Simulation summary

Within r2SCAN, CuPd$_{3}$Te$_{6}$ [No. 146] is found to have an elastic constant (C11) of 115 GPa, an elastic constant (C12) of 64.3 GPa, an elastic constant (C13) of 69.1 GPa, an elastic constant (C33) of 74.8 GPa, an elastic constant (C44) of 16.6 GPa and an elastic constant (C14) of 3.8 GPa.
Within r2SCAN, AuGe$_{4}$La$_{2}$Ni$_{3}$ [No. 115] is found to have a colour CIELAB (L*) of 74, a colour CIELAB (a*) of -2, a colour CIELAB (b*) of 6 and a colour CIELAB (C*) of 6.
Within r2SCAN, AsFeTa [No. 62] is found to have a lattice constant a of 6.256 Å, a lattice constant b of 3.724 Å and a lattice constant c of 7.038 Å.
Within r2SCAN, Co$_{3}$Ir$_{4}$Ru [No. 123] is found to have a shear modulus of 169 GPa, a Young's modulus of 422 GPa, a Poisson ratio of 0.25, a density of 16.8 g/cm³, a hydrostatic bulk modulus of 285 GPa and a universal anisotropy index of 0.66.